Computed values

Task: estimate the PET-OMat-S (machine-learned potential) result for Hg3S2Se (P-4m2).
Answer: frequency of the lowest Γ-point optical mode (negative values denote imaginary frequencies) 20.32 cm^-1

Q: What does r2SCAN+rVV10 with HSE06 band edges give for cubic Mg2Ge(110) deposited on cubic antiperovskite Ca3PN(110)?
A: The valence band discontinuity ΔEv (positive if higher in the film) is -0.380 eV and the conduction band discontinuity ΔEc (positive if higher in the film) is -1.58 eV.

Q: What does r2SCAN+rVV10 give for Ga7N2As3Sb2 (R3m)?
A: The volume per atom is 20.8 A^3/atom.

Q: What does r2SCAN+rVV10 give for UBa2Cs3Se6 (C2/m)?
A: The average second-order on-site IFC of Cs atoms is 29 N/m, the average second-order on-site IFC of Ba atoms is 72 N/m, the average second-order on-site IFC of U atoms is 217 N/m and the average second-order on-site IFC of Se atoms is 70 N/m.

Q: What does PET-OMat-S (machine-learned potential) give for Lu2SnSe (R-3m)?
A: The heat of formation is -1.10 eV/atom.

Task: estimate the LAK result for Sn8IrNi (C222) (remark: doubtful: it includes the strain energy of another functional's geometry).
Answer: heat of formation 0.08 eV/atom

Task: estimate the DFT (r2SCAN) result for Au9Sr2Ba (R-3m).
Answer: Ba-5d N(EF) per eV per Ba atom 0.58, Sr-4d N(EF) per eV per Sr atom 0.53 and Au-5d N(EF) per eV per Au atom 0.12

Task: estimate the r2SCAN+rVV10 result for Ga4Sb3As (P-43m).
Answer: average linear CTE at 100 K 3.6 ×10⁻⁶ K⁻¹, average linear CTE at 200 K 6.1 ×10⁻⁶ K⁻¹, average linear CTE at room temperature 6.8 ×10⁻⁶ K⁻¹, average linear CTE at 400 K 7.0 ×10⁻⁶ K⁻¹, average linear CTE at 500 K 7.2 ×10⁻⁶ K⁻¹ and average linear CTE at 700 K 7.3 ×10⁻⁶ K⁻¹

Task: estimate the DFT (r2SCAN) result for a neutral vacancy on the Hf sublattice in Hf3ScC2S2 (P3m1) (1b position, (x, y, z) = (1/3, 2/3, 0.5), Hf-rich chemical potential).
Answer: E_f 3.76 eV

Task: estimate the DFT (r2SCAN) result for W2VNb (F-43m).
Answer: calculated energy band gap 0.00 eV

Q: What does DFT (r2SCAN) give for IrRh2Ni (P4mm)?
A: The electronic DOS at the Fermi energy is 1.04 per eV per atom.

Q: What does PBEsol+DMFT give for a (110)-oriented surface of CrNb4N5 (I4/m) (slab thickness = 9.7 Å)?
A: The largest screened d-shell local moment in the paramagnetic phase is 2.433 μB and the highest instantaneous on-site magnetic moment of the d electrons is 2.848 μB.

Task: estimate the DFT (r2SCAN) result for crystalline Ta3Pb on amorphous ZrO2 (remark: a learned potential made the glass).
Answer: work function Φ of the detached electrode 3.892 eV and unrelaxed Wad 2.445 J/m2

Task: estimate the r2SCAN+rVV10 result for Cd3Te2Se (Cc) (temperature: 300 K).
Answer: κL along a 3.6 W/m-K, κL along b 3.1 W/m-K and lattice thermal conductivity κl in the c direction 3.6 W/m-K

Q: What does DFT (r2SCAN) give for a (101)-oriented surface of Sn(PO4)(OH)·H2O (P21/c)?
A: The surface IP is 6.73 eV.

Task: estimate the DFT (r2SCAN) result for Ca3Mg3Zn2 (P-62m).
Answer: resistivity–mean free path product along the worst axis 14.0 ×10⁻¹⁶ Ω m²

Task: estimate the DFT (r2SCAN) result for Sn3Ga4MgBa2 (P-4m2).
Answer: volume per atom 26.8 A^3/atom

Q: What does DFT (r2SCAN) give for a (010)-oriented surface of Ca3Ge2As4 (P21/c) (Ca2As2-terminated, with Ge beneath)?
A: The out-of-plane displacement of outer arsenic atoms (positive away from the slab centre) is 0.11 Å.

Q: What does DFT (PBEsol) give for Cd2Zn2SeTe3 (Amm2)?
A: The electron band mass is 0.06 m_e.

Q: What does hybrid DFT (HSE06) give for CoLaO3 (C2/c)?
A: The maximum local magnetic moment is 3.02 μB and the Js is 0.41 T.
In the lab, CoLaO3 (phase not stated) shows a saturation moment per atom of 0.14 μB (epitaxial film under tensile strain).

Task: estimate the DFT (r2SCAN) result for a (101)-oriented surface of TaNa3S4 (P-421c) (remark: may be polar).
Answer: surface energy 0.51 J/m2

Q: What does hybrid DFT (HSE06) give for YAlF6 (Fm-3m)?
A: The heat of formation is -4.04 eV/atom.

Task: estimate the HISS result for Ga2ZnGeO6 (P-3m1).
Answer: calculated lowest direct band-gap energy E_dir 2.123 eV

Task: estimate the hybrid DFT (HSE06) result for EuSbO2I (Cmcm).
Answer: calculated minimum direct band gap 2.20 eV

Task: estimate the r2SCAN+rVV10 result for the 121Sb Mössbauer parameters of La8Sb3Te4Se (R-3m).
Answer: Sb isomer shift relative to InSb 1.21 mm/s, quadrupolar coupling constant at the Sb nucleus 0.55 mm/s, Vzz at the Sb nucleus -1.25 ×10²¹ V/m² and EFG asymmetry parameter η at the Sb site 0.81

Task: estimate the DFT (r2SCAN) result for Ca3Ti3Cu4 (Imma).
Answer: net magnetization 0.00 Bohr magnetons per atom

Q: What does DFT (r2SCAN) give for a (110)-oriented surface of Al2Ag5Mg (Immm)?
A: The surface energy is 0.81 J/m2.

Task: estimate the DFT (r2SCAN) result for Cd5Ac (P6/mmm).
Answer: electronic DOS at the Fermi energy 0.36 per eV per atom

Task: estimate the DFT (r2SCAN) result for Mg5CaS6 (C2/m) (temperature: 600 K).
Answer: phonon thermal conductivity (κph) 3.3 W/m-K, lattice thermal conductivity without isotope scattering 3.3 W/m-K, polycrystalline lattice thermal conductivity (100 nm grain size) 2.7 W/m-K, lattice contribution to the thermal diffusivity 1.5 mm²/s, ρc_v 2.18 MJ/(m³ K) and anharmonic linewidth/frequency (heat-capacity-weighted, %) 5.0

Task: estimate the DFT (r2SCAN) result for Pd14MnGe (Amm2).
Answer: electronic DOS at the Fermi energy 1.23 per eV per atom

Q: What does DFT (r2SCAN) give for CuNdO2 (R-3m) (temperature: 300 K)?
A: The phonon thermal conductivity (κph) is 6.5 W/m-K, the lattice thermal conductivity without isotope scattering is 6.6 W/m-K, the polycrystalline lattice thermal conductivity (100 nm grain size) is 4.4 W/m-K, the lattice contribution to the thermal diffusivity is 3.3 mm²/s, the ρc_v is 2.00 MJ/(m³ K) and the anharmonic linewidth/frequency (heat-capacity-weighted, %) is 3.6.

Task: estimate the r2SCAN+rVV10 result for Sr2NaSbBr8 (P2/m).
Answer: electron effective mass for density of states calculations 2.7 m_e, Nc at room temperature 1.1e+20 cm^-3, CB1–CB2 separation 0.24 eV, valence-band hole effective mass 1.5 m_e, valence band DOS mass 1.5 m_e and effective density of states in the valence band at room temperature 4.4e+19 cm^-3